- Zr3CuP [Cmcm]: PET-MAD-S 1.6 (machine-learned potential) cell volume (Z = 4) 393.8 Å³, volume per atom 19.69 Å³
- Na4 O4 Si1 [C2/c, #15]: r²SCAN volume of the conventional unit cell 461.2 Å³, number of formula units Z 4
- Nb3 O12 Ta2 [Pbcn, #60]: r²SCAN cell volume 1239 Å³, number of atoms in the cell 68
- Co2 Mg1 Sc3 [P4/mmm, #123]: r²SCAN volume of the unit cell (Z = 1) 110.2 Å³
- zinc-blende SiC: GGA-PBE conventional cell volume 83.79 Å³, number of atoms in the cell 8
- Na2Mg(CO3)2 [P-3]: r²SCAN volume of the conventional unit cell 125.4 Å³, number of formula units Z 1, volume per atom 11.40 Å³
- TiMo3CN [Imm2]: SevenNet-0 (machine-learned potential) cell volume V (12 atoms) 150.8 Å³
- Zr4ZnC2Sb [P-6m2]: r²SCAN conventional cell volume (8 atoms) 140.0 Å³
- As4 Ba3 Cu2 Mg2 [P-3m1, #164]: GGA-PBEsol unit cell volume (Z = 1) 276.5 Å³
- B1 C1 Li1 [P-6m2, #187]: r²SCAN unit-cell volume 23.02 Å³, number of formula units Z 1
- O3 S1 Sc1 Ta1 [P-1, #2]: r2SCAN+rVV10 unit cell volume (48 atoms) 674.4 Å³
- Gd1 Mo1 N3 [Cmcm, #63]: r²SCAN unit cell volume 277.5 Å³, number of formula units Z 4
- Al1 Bi1 O6 Sr2 [Fm-3m, #225]: r²SCAN unit-cell volume (40 atoms) 501.2 Å³, volume per atom 12.53 Å³
- Cu1 Ni2 Sb1 [Fm-3m, #225]: GGA-PBEsol volume of the unit cell 205.5 Å³, number of formula units Z 4
- Mn3Fe2CoNi3 [Cmmm]: r²SCAN conventional cell volume (36 atoms) 435.6 Å³
- I3 In2 Na1 [Immm, #71]: PET-OMat-S (machine-learned potential) unit cell volume 490.7 Å³, number of atoms in the cell 12
- Ba2ZnWO6 [Fm-3m]: PET-OMAD-S+D3(BJ) (machine-learned potential) cell volume (Z = 4) 519.3 Å³
- Cu6CrO8Cl [Fm-3m]: r2SCAN+U unit-cell volume 725.8 Å³, number of formula units Z 4
- B2 Ga1 P3 [P3m1, #156]: r2SCANh unit cell volume (6 atoms) 85.42 Å³, volume per atom 14.24 Å³
- Si [Ia-3]: r²SCAN volume of the unit cell (16 atoms) 293.2 Å³
- Ag1 La1 S1 Se1 [R-3m, #166]: N12 cell volume (hexagonal axes, Z = 6) 591.3 Å³, volume per atom 24.64 Å³
- NaYO2 [I41/amd]: GGA-PBEsol volume of the conventional unit cell (Z = 4) 214.0 Å³
- Mg1 O3 Zn2 [Imm2, #44]: GGA-PBEsol unit-cell volume 142.1 Å³, number of formula units Z 2, volume per atom 11.85 Å³
- Cr1 Mo1 N2 [Pmm2, #25]: GGA-PBE cell volume 36.79 Å³, number of formula units Z 1